Calculated properties

When Sr2Rh2Cu3 (space group C2/m) is calculated with DFT-r2SCAN, the small-sphere absorption in water over the 400–700 nm range is 18 μm²/μm³ and the small-sphere absorption in water over the 700–1350 nm range is 4.2 μm²/μm³. When Y2Pd4InSn (space group P-3m1) is calculated with DFT-r2SCAN, the small-sphere absorption in water over the 400–700 nm range is 26 μm²/μm³ and the small-sphere absorption in water over the 700–1350 nm range is 5.6 μm²/μm³. When Ti3GaC (space group C2/m) is calculated with DFT-r2SCAN, the small-sphere absorption in water over the 400–700 nm range is 14 μm²/μm³ and the small-sphere absorption in water over the 700–1350 nm range is 6.5 μm²/μm³. When NiRuGaAl (space group F-43m) is calculated with DFT-r2SCAN, the small-sphere absorption in water over the 400–700 nm range is 17 μm²/μm³ and the small-sphere absorption in water over the 700–1350 nm range is 7.1 μm²/μm³. We ran DFT-r2SCAN on Ag2Au3Zn2 (space group Immm) and found that its small-sphere absorption in water over the 400–700 nm range is 21 μm²/μm³ and its small-sphere absorption in water over the 700–1350 nm range is 3.0 μm²/μm³. When Sr2NiAgAs4 (space group Amm2) is calculated with DFT-r2SCAN, the small-sphere absorption in water over the 400–700 nm range is 21 μm²/μm³ and the small-sphere absorption in water over the 700–1350 nm range is 7.4 μm²/μm³. When Ba2AlGe3 (space group Pmm2) is calculated with DFT-r2SCAN, the small-sphere absorption in water over the 400–700 nm range is 15 μm²/μm³ and the small-sphere absorption in water over the 700–1350 nm range is 12 μm²/μm³. When RhIrGe2 (space group Pmn21) is calculated with DFT-r2SCAN, the small-sphere absorption in water over the 400–700 nm range is 12 μm²/μm³ and the small-sphere absorption in water over the 700–1350 nm range is 5.9 μm²/μm³. We ran DFT-r2SCAN on ZrTa2 (space group P63/mmc) and found that its small-sphere absorption in water over the 400–700 nm range is 10 μm²/μm³ and its small-sphere absorption in water over the 700–1350 nm range is 4.4 μm²/μm³. We ran DFT-r2SCAN on Sc3Au4Si4 (space group Immm) and found that its small-sphere absorption in water over the 400–700 nm range is 12 μm²/μm³ and its small-sphere absorption in water over the 700–1350 nm range is 4.3 μm²/μm³. We ran r²SCAN+rVV10 on Y2Bi (space group I4/mmm) and found that its small-sphere absorption in water over the 400–700 nm range is 13 μm²/μm³ and its small-sphere absorption in water over the 700–1350 nm range is 8.7 μm²/μm³. We ran DFT-r2SCAN on MoMnRhSi (space group F-43m) and found that its small-sphere absorption in water over the 400–700 nm range is 7.6 μm²/μm³ and its small-sphere absorption in water over the 700–1350 nm range is 2.1 μm²/μm³. When YU3P4 (space group Cmmm) is calculated with DFT-r2SCAN, the small-sphere absorption in water over the 400–700 nm range is 12 μm²/μm³ and the small-sphere absorption in water over the 700–1350 nm range is 9.6 μm²/μm³. When VMoNi2 (space group P4/mmm) is calculated with DFT-r2SCAN, the small-sphere absorption in water over the 400–700 nm range is 9.8 μm²/μm³ and the small-sphere absorption in water over the 700–1350 nm range is 3.6 μm²/μm³. When La6GeAs2Se3 (space group C2/m) is calculated with r²SCAN+rVV10, the small-sphere absorption in water over the 400–700 nm range is 11 μm²/μm³ and the small-sphere absorption in water over the 700–1350 nm range is 13 μm²/μm³. When Sc3AgGa5 (space group P-62m) is calculated with DFT-r2SCAN, the small-sphere absorption in water over the 400–700 nm range is 11 μm²/μm³ and the small-sphere absorption in water over the 700–1350 nm range is 3.5 μm²/μm³. We ran DFT-r2SCAN on CrNiSb2 (space group P-3m1) and found that its small-sphere absorption in water over the 400–700 nm range is 17 μm²/μm³ and its small-sphere absorption in water over the 700–1350 nm range is 5.6 μm²/μm³. When BiSnSe (space group Cm) is calculated with r²SCAN+rVV10, the small-sphere absorption in water over the 400–700 nm range is 11 μm²/μm³ and the small-sphere absorption in water over the 700–1350 nm range is 2.8 μm²/μm³. When ZrTi2Ni9 (space group R-3m) is calculated with DFT-r2SCAN, the small-sphere absorption in water over the 400–700 nm range is 8.5 μm²/μm³ and the small-sphere absorption in water over the 700–1350 nm range is 2.2 μm²/μm³. When V3AsN (space group Cmcm) is calculated with DFT-r2SCAN, the small-sphere absorption in water over the 400–700 nm range is 14 μm²/μm³ and the small-sphere absorption in water over the 700–1350 nm range is 4.6 μm²/μm³. When TiW (space group P4/nmm) is calculated with DFT-r2SCAN, the small-sphere absorption in water over the 400–700 nm range is 12 μm²/μm³ and the small-sphere absorption in water over the 700–1350 nm range is 4.5 μm²/μm³. When Sn4AsTe2S (space group P2/m) is calculated with r²SCAN+rVV10, the small-sphere absorption in water over the 400–700 nm range is 8.6 μm²/μm³ and the small-sphere absorption in water over the 700–1350 nm range is 2.0 μm²/μm³. We ran DFT-r2SCAN on Sc2AuSe (space group Cmcm) and found that its small-sphere absorption in water over the 400–700 nm range is 23 μm²/μm³ and its small-sphere absorption in water over the 700–1350 nm range is 9.3 μm²/μm³. When LiLu2Ir (space group Fm-3m) is calculated with DFT-r2SCAN, the small-sphere absorption in water over the 400–700 nm range is 18 μm²/μm³ and the small-sphere absorption in water over the 700–1350 nm range is 9.3 μm²/μm³. When Y2SnC (space group R-3m) is calculated with DFT-r2SCAN, the small-sphere absorption in water over the 400–700 nm range is 21 μm²/μm³ and the small-sphere absorption in water over the 700–1350 nm range is 6.0 μm²/μm³. When LaPd15Bi4 (space group P4/mmm) is calculated with DFT-r2SCAN, the small-sphere absorption in water over the 400–700 nm range is 14 μm²/μm³ and the small-sphere absorption in water over the 700–1350 nm range is 4.3 μm²/μm³. When Ba3Pd8Ag (space group R3m) is calculated with DFT-r2SCAN, the small-sphere absorption in water over the 400–700 nm range is 16 μm²/μm³ and the small-sphere absorption in water over the 700–1350 nm range is 6.0 μm²/μm³. We ran DFT-r2SCAN on Ni2SnSb (space group P-6m2) and found that its small-sphere absorption in water over the 400–700 nm range is 15 μm²/μm³ and its small-sphere absorption in water over the 700–1350 nm range is 6.2 μm²/μm³. We ran DFT-r2SCAN on CsRbAlF6 (space group P3m1) and found that its small-sphere absorption in water over the 400–700 nm range is 3.1 μm²/μm³ and its small-sphere absorption in water over the 700–1350 nm range is 2.7 μm²/μm³. When Ca2Rh3Ir2B4 (space group Fmmm) is calculated with DFT-r2SCAN, the small-sphere absorption in water over the 400–700 nm range is 17 μm²/μm³ and the small-sphere absorption in water over the 700–1350 nm range is 4.6 μm²/μm³. When IrGa (space group P213) is calculated with DFT-r2SCAN, the small-sphere absorption in water over the 400–700 nm range is 14 μm²/μm³ and the small-sphere absorption in water over the 700–1350 nm range is 4.4 μm²/μm³. When ErNb6Sn5 (space group R-3m) is calculated with DFT-r2SCAN, the small-sphere absorption in water over the 400–700 nm range is 12 μm²/μm³ and the small-sphere absorption in water over the 700–1350 nm range is 4.9 μm²/μm³.